DFT results

We ran PBEsol on MnPt2Ni5 [Cmmm] and found that its volume of the conventional unit cell (Z = 2) is 190.5 Å³.

When tetragonal ZnBr$_{2}$ (zinc bromide) [No. 142] is calculated with vdW-DF3-opt2, the unit cell volume (96 atoms) is 2739 Å³ and the volume per atom is 28.53 Å³.

When HfRhPd4 [Cmmm] is calculated with r2SCAN, the unit cell volume (12 atoms) is 184.3 Å³.

When In2SSeTe [Cm] is calculated with r2SCAN, the unit cell volume is 315.6 Å³, the number of atoms in the cell is 10 and the volume per atom is 31.56 Å³.

When Mo2CuC [P63/mmc] is calculated with r²SCAN+SOC, the unit cell volume is 102.5 Å³ and the number of formula units Z is 2.

We ran PBE on tetragonal ordered Al$_{0.625}$Ga$_{0.375}$N [No. 81] and found that its unit-cell volume (16 atoms) is 176.9 Å³ and its volume per atom is 11.06 Å³.

When orthorhombic Pt1 W5 [No. 65] is calculated with PBEsol, the cell volume V is 187.3 Å³ and the number of formula units Z is 2.

When SrPb2Sn [P3m1] is calculated with r2SCAN, the unit cell volume is 374.5 Å³ and the number of atoms in the cell is 12.

When HoSc3Se [Pbcm] is calculated with r2SCAN, the unit cell volume is 496.8 Å³ and the number of formula units Z is 4.

We ran PET-OMAD-S (machine-learned potential) on tetragonal ordered Hf$_{0.5}$Ti$_{0.5}$Se$_{2}$ [No. 115] and found that its unit cell volume is 131.5 Å³ and its number of atoms in the cell is 6.

We ran PBEsol on monoclinic Cu2 Ga7 Sr3 [No. 12] and found that its cell volume V (Z = 2) is 470.0 Å³.

We ran MACE-MPA-0 (machine-learned potential) on CuFe2Si [Fm-3m] and found that its conventional cell volume (Z = 4) is 177.9 Å³ and its volume per atom is 11.12 Å³.

When Na7O2(PO4) [P213] is calculated with r2SCAN, the volume of the unit cell (56 atoms) is 740.9 Å³ and the volume per atom is 13.23 Å³.

When cubic Tl$_{3}$VS$_{4}$ (thallium vanadium sulfide) [No. 217] is calculated with vdW-DF3-opt2, the cell volume (16 atoms) is 424.6 Å³.

When LaCuNCl [R3m] is calculated with PBE+D3, the cell volume V (hexagonal axes) is 278.3 Å³, the number of formula units Z is 3 and the volume per atom is 23.19 Å³.

We ran r2SCAN on half-Heusler TaRhSn and found that its cell volume (Z = 4) is 233.2 Å³ and its volume per atom is 19.43 Å³.